Computed values

Compound, Space group, Case, Theory, Remark, Result
monoclinic OS2Y2, P21/c, substitutional fluorine on the oxygen site (F_O), r²SCAN with HSE06 band edges, further charges may be stable, unpaired electrons (charge +1) 0.00; unpaired electrons (charge 0) 1
Sr2Bi2O7, Imma, "Cr on Bi's site, site 4b at 0 0 0.5", r²SCAN with HSE06 band edges, further charges may be stable, unpaired electrons (charge +1) 0.00; unpaired electrons (charge 0) 1
monoclinic Ca2O6SbSc, P21/c, antimony vacancy (V_Sb), r²SCAN with HSE06 band edges, further charges may be stable, unpaired electrons (charge +3) 0.00; unpaired electrons (charge -1) 0.00; unpaired electrons (charge -4) 1; unpaired electrons (charge -5) 0.00
monoclinic La2O6PdZn, P21/c, "oxygen vacancy (V_O), reduced coordinates (0.34, 0.21, 0.05), position 4e", r²SCAN with HSE06 band edges, -, unpaired electrons (charge +2) 0.00; unpaired electrons (charge +1) 1; unpaired electrons (charge 0) 0.00
Be2Ge2As3P, C2, Ni on Ge's site, r²SCAN with HSE06 band edges, -, unpaired electrons (charge 0) 0.00; unpaired electrons (charge -1) 3; unpaired electrons (charge -2) 2
Zn3TeSe2, Cc, "Fe on Zn's site, site 4a at 0.03 0.41 0.02", r²SCAN+rVV10 with HSE06 band edges, -, unpaired electrons (charge +1) 5; unpaired electrons (charge 0) 4; unpaired electrons (charge -1) 3
monoclinic F5LiTi, C2/c, "substitutional sulfur on the fluorine site (S_F), reduced coordinates (0, 0.93, 0.25), position 4e", r²SCAN with HSE06 band edges, further charges may be stable, unpaired electrons (charge +3) 0.00; unpaired electrons (charge 0) 1; unpaired electrons (charge -1) 0.00
T-YTaO4, I41/a, interstitial Ta, r²SCAN with HSE06 band edges, further charges may be stable, unpaired electrons (charge +5) 0.00; unpaired electrons (charge +4) 1; unpaired electrons (charge +3) 0.00; unpaired electrons (charge +1) 0.00; unpaired electrons (charge 0) 1; unpaired electrons (charge -1) 0.00
beta-F3Y, -, yttrium interstitial (Y_i), r²SCAN with HSE06 band edges, -, unpaired electrons (charge -3) 0.00
Ba2ZnN2, I4/mmm, Al on Zn's site, r²SCAN with HSE06 band edges, -, unpaired electrons (charge +1) 0.00; unpaired electrons (charge 0) 1
δ-GeS2, -, sulfur-on-germanium antisite defect (S_Ge), r²SCAN+rVV10 with HSE06 band edges, -, unpaired electrons (charge +2) 0.00; unpaired electrons (charge +1) 1; unpaired electrons (charge 0) 0.00; unpaired electrons (charge -1) 1; unpaired electrons (charge -2) 0.00
monoclinic F7SrTa, P21/m, substitutional lanthanum on the strontium site (La_Sr), r²SCAN with HSE06 band edges, "further charges may be stable; Its formation energy is below zero at every Fermi level, so either the crystal takes up this defect in bulk, or a competing phase that would limit it isn't listed", unpaired electrons (charge +1) 0.00; unpaired electrons (charge 0) 1
rhombohedral Ba3O9W2, R-3c, substitutional potassium on the barium site (K_Ba), r²SCAN with HSE06 band edges, -, unpaired electrons (charge +1) 0.00; unpaired electrons (charge 0) 1; unpaired electrons (charge -1) 0.00
orthorhombic Ca4N2Pd, Cmcm, substitutional silicon on the nitrogen site (Si_N), r²SCAN with HSE06 band edges, -, unpaired electrons (charge +2) 1; unpaired electrons (charge -1) 0.00
orthorhombic Mg3S2Se, Immm, sulfur interstitial (S_i), r²SCAN with HSE06 band edges, -, unpaired electrons (charge +1) 1; unpaired electrons (charge 0) 0.00
hexagonal HLaPo, P-6m2, substitutional zirconium on the lanthanum site (Zr_La), r²SCAN with HSE06 band edges, -, unpaired electrons (charge +1) 0.00; unpaired electrons (charge 0) 1